Computed values

compound; space group; system; functional; remark; result
C11H19ClN2Pd; P-1; -; HSE06 hybrid DFT; -; computed VBM–CBM gap 3.78 eV
IrNdSi; P2_13; -; r2SCAN meta-GGA; -; heat of formation -1.06 eV per atom
Al4ZnPdAs4; I-4; -; r2SCAN meta-GGA; -; total magnetic moment per atom 0.00 μB/atom
amorphous Ge17Si15As8Se60; -; -; r2SCAN+rVV10; "a learned potential made the glass; its conductivities tend to be high"; "Cahill-Pohl minimum thermal conductivity at 300 K 0.29 W/(m K); glass-limit thermal conductivity from Cahill's formula for T ≫ Θ_D 0.29 W/(m K); v_L 2.39 km/s; v_T 1.32 km/s"
RbKGa2F8; I-4; -; HSE06 hybrid DFT; -; "computed direct band gap 8.20 eV; computed energy gap including spin-orbit interaction 8.19 eV"
AlZn2V; P4/mmm; -; HSE06 hybrid DFT; -; cell volume per atom 13.9 Å3/atom
Zr2FeIr; P4/mmm; -; r2SCAN meta-GGA; -; computed energy gap including spin-orbit interaction 0.00 eV
AlMo2V2; C2/m; -; r2SCAN meta-GGA; -; "average Bader charge of V 0.44 e; average Bader charge of Mo -0.51 e; average Bader charge of Al 0.14 e"
VCu3Zn2; P4/mmm; -; MACE-MPA-0 (machine-learned potential); -; frequency of the highest optical mode at Γ in the computed cell 231.3 cm-1
InKP2S6; Imm2; -; vdW-DF3-opt1; -; heat of formation -0.58 eV per atom
Au2Pd9Y; P4/mmm; -; r2SCAN meta-GGA; -; "average Bader volume per Y atom 12.9 Å³; average Bader volume per Pd atom 16.2 Å³; average Bader volume per Au atom 17.4 Å³"
ZnCu2SiSe2S2; C2; (100) slab, half a layer of Cu termination above SeS, from the bulk band edges; HSE06 hybrid DFT; -; surface ionization potential 5.26 eV
monoclinic SrBi2O4(100) deposited on B1 MgO(100), fit 2; -; -; r2SCAN+rVV10; -; "interface separation energy 0.402 J m-2; minimum interfacial distance 2.30 Å; interface dipole -0.246 eV"
gallium mononitride; -; Be on the Ga site complexed with Ca on the Ga site; r2SCAN meta-GGA; -; lowest obtained energy ΔE_min at 4.5 Å defect spacing and charge -2, measured from the closest-pair configuration -0.06 eV
SnGaPd2Sr; P4/nmm; -; r2SCAN meta-GGA; -; "average Bader charge of Sr 1.42 e; average Bader charge of Pd -0.89 e; average Bader charge of Ga 0.21 e; average Bader charge of Sn 0.15 e"
CuPdCa2; Fm-3m; -; r2SCAN meta-GGA; -; "lightness (L*) 86; a* 2; colour coordinate b* 15; CIELAB chroma C* 16"
VMo2TaSe8; P3m1; +1.5% uniaxial strain along [11-20], other dimensions held; r2SCAN+rVV10; -; computed VBM–CBM gap 0.00 eV
NaLiHg2F6; R-3; -; r2SCAN meta-GGA; -; "E_above_hull 35 meV atom⁻¹; E_coh 3.04 eV per atom; density ρ 7.11 g/cm³; spin-orbit-corrected formation energy per atom -2.148 eV per atom"
MgAg2Zn2; P4/mbm; -; r2SCAN meta-GGA; -; "400–700 nm absorption cross section per volume of a sphere in water in the small-particle limit 9.5 μm²/μm³; 700–1350 nm absorption cross section per volume of a sphere in water in the small-particle limit 3.2 μm²/μm³"
ordered Ge0.5Si0.5S2; I-4; native Ge interstitial; r2SCAN with HSE06 band edges; further charges may be stable; "transition level ε(2+/0) measured from the VBM 1.95 eV; transition level ε(2+/0) measured down from the CBM 1.63 eV; transition level ε(0/2−) measured from the VBM 2.79 eV; transition level ε(0/2−) measured down from the CBM 0.79 eV"
AgSiP; R3m; -; r2SCAN meta-GGA; -; "E_above_hull 57 meV atom⁻¹; E_coh 3.70 eV per atom; density ρ 4.47 g/cm³"
GaPd8Ge2; C2/m; -; r2SCAN meta-GGA; -; "free-carrier plasma energy without interband screening 4.81 eV; lowest unscreened intraband plasma energy over electric-field directions 4.18 eV; LSPR quality factor −ε′/ε″ (λ = 633 nm) 0.18; solar absorptance of an opaque sample 38 %; daylight transmittance of a 10 nm film 27 %; hyperbolic bandwidth 0.00 eV"
Au2Nb; P6/mmm; -; r2SCAN meta-GGA; -; "pressure dependence ∂ν_i/∂P of the highest-frequency vibration 2.0 cm-1/GPa; Grüneisen constant of the highest-frequency vibration 2.28; lowest mode Grüneisen parameter γ_i, excluding modes below 50 cm-1 0.6; incompressibility 196 GPa"
Pt2Ca8Sb; C2/m; -; r2SCAN meta-GGA; -; "shear modulus 10.9 GPa; Young's modulus 29.6 GPa; Poisson's ratio (μ) 0.36; density ρ 4.11 g/cm³; bulk modulus under hydrostatic loading 34.0 GPa; elastic anisotropy index Aᵁ 6.8"
YCaSe2F; P4/nmm; -; r2SCAN meta-GGA; -; "E_above_hull 108 meV atom⁻¹; E_coh 5.18 eV per atom; density ρ 4.46 g/cm³"
ZnSr2AsP; Cmc2_1; -; r2SCAN+rVV10 shifted to the HSE06 gap; -; "refractive index n (λ → ∞) 2.94; ion-clamped dielectric constant 8.64; 589 nm refractive index 3.46; long-wavelength birefringence 0.057; 589 nm birefringence 0.096; direct absorption edge (α = 1 μm⁻¹) 1.57 eV"
Co2(PO4)Cl; C2/c; -; r2SCAN+U; -; "average Bader volume per Co atom 9.8 Å³; average Bader volume per P atom 2.8 Å³; average Bader volume per O atom 14.3 Å³; average Bader volume per Cl atom 25.0 Å³"
Sr3Pd4Al4; Immm; -; r2SCAN meta-GGA; -; "elastic constant C11 124 GPa; elastic constant C12 71.6 GPa; elastic constant C13 45.5 GPa; elastic constant C22 108 GPa; elastic constant C23 39.7 GPa; elastic constant C33 129 GPa"
antimony selenide bromide; P3m1; -; PET-OMat-S+D3(BJ) (machine-learned potential); -; cell volume per atom 29.6 Å3/atom
melt-quenched amorphous Al2O3-Y2O3 (molar ratio 79:21); -; -; r2SCAN+rVV10; a learned potential made the glass; "optical dielectric constant 3.03; static relative permittivity 10.2"
InBNP; P3m1; at 10 GPa; PBEsol0; -; computed direct gap E_g,dir 1.569 eV
ZrCu2Ca2S5; C2/m; -; r2SCAN meta-GGA; -; "number of 3d electrons per copper atom in filled states 9.7; mean energy of the filled copper 3d states measured from the valence band edge -2.30 eV; number of 4d electrons per zirconium atom in filled states 2.7; number of 3p electrons per sulfur atom in filled states 5.0; mean energy of the filled sulfur 3p states measured from the valence band edge -3.52 eV"